{"compound": "orthorhombic ordered Sr2.5Ca0.5AlO4F", "space_group": "Fmm2, no. 42", "system": "fluorine vacancy", "method": "HSE", "(+1/0) thermodynamic transition level above the valence band edge [eV]": 3.52, "donor ionization energy (+1/0) [eV]": 2.47, "acceptor ionization energy (0/-1) [eV]": 4.75, "(0/-1) thermodynamic transition level below the conduction band edge [eV]": 1.25}
{"compound": "orthorhombic Rb2GeBr4", "space_group": "Pnma, no. 62", "method": "r²SCAN", "mass density [g/cm^3]": 3.64, "cohesive energy per atom [eV per atom]": 2.94}
{"compound": "ZnInGaO4", "space_group": "R3m", "system": "V on Zn's site", "method": "r²SCAN with HSE06 band edges", "remark": "further charges may be stable", "ZPL (h⁺ capture at q = +2) [eV]": 1.84, "Franck-Condon shift d_FC for capture of a hole by a center of charge +2 [eV]": 1.08, "average phonon energy ⟨ħω⟩ for hole trapping at a defect of charge +2 [meV]": 66, "lower limit of the Huang-Rhys parameter for hole capture at q = +2": 16.4}
{"compound": "monoclinic Pd2Se3", "space_group": "C2/m, no. 12", "method": "r²SCAN", "density of states at the Fermi energy [per eV per atom]": 0.34}
{"compound": "tetragonal PdNi3Nb4Hf4", "space_group": "I4mm, no. 107", "method": "HISS", "theoretical band-gap energy [eV]": 0.00}
{"compound": "tetragonal IrCoSc2", "space_group": "P4/mmm, no. 123", "method": "r²SCAN", "Fermi-level DOS including spin-orbit effects [per eV per atom]": 0.25, "cohesive energy with SOC [eV per atom]": 5.48}
{"compound": "hexagonal NiZr2As2", "space_group": "P63/mmc, no. 194", "system": "holes", "method": "HSE06 with spin–orbit coupling", "S at carrier concentration 1e+18 cm⁻³ and T = 900 K [μV/K]": -32, "S at carrier concentration 1e+19 cm⁻³ and T = 900 K [μV/K]": -32, "S at carrier concentration 1e+20 cm⁻³ and T = 900 K [μV/K]": -30, "S at carrier concentration 1e+21 cm⁻³ and T = 900 K [μV/K]": -4}
{"compound": "monoclinic La4GePTe2", "space_group": "P2/m, no. 10", "method": "r²SCAN+rVV10", "elastic stiffness C11 [GPa]": 110, "elastic stiffness C12 [GPa]": 33.3, "elastic stiffness C13 [GPa]": 47.1, "elastic stiffness C22 [GPa]": 111, "elastic stiffness C23 [GPa]": 47.2, "elastic stiffness C33 [GPa]": 96.4}
{"compound": "tetragonal AlFeCuO4", "space_group": "P4122, no. 91", "system": "at 600 K", "method": "r²SCAN+U", "κ_lat [W/(m K)]": 2.3, "lattice thermal conductivity without isotope scattering [W/(m K)]": 2.3, "lattice thermal conductivity at a crystallite size of 100 nm [W/(m K)]": 2.0, "lattice component of thermal diffusivity [mm²/s]": 0.61, "C_V [MJ/(m³ K)]": 3.85, "heat-capacity-weighted anharmonic linewidth (% of frequency)": 7.2}
{"compound": "YbHgF4", "space_group": "P4/mmm", "method": "r²SCAN", "Yb atomic magnetic moment μ(Yb) [Bohr magnetons]": 0.69}
{"compound": "monoclinic AlPSe3", "space_group": "C2/m, no. 12", "method": "r²SCAN+D3(BJ)", "remark": "without LO-TO splitting", "highest-frequency Γ mode without LO–TO splitting [cm⁻¹]": 418}
{"compound": "AlN", "space_group": "Fm-3m", "system": "holes", "method": "r²SCAN with spin–orbit coupling", "S at carrier concentration 1e+18 cm⁻³ and T = 300 K [μV/K]": 641, "S at carrier concentration 1e+19 cm⁻³ and T = 300 K [μV/K]": 443, "S at carrier concentration 1e+20 cm⁻³ and T = 300 K [μV/K]": 250, "S at carrier concentration 1e+21 cm⁻³ and T = 300 K [μV/K]": 88}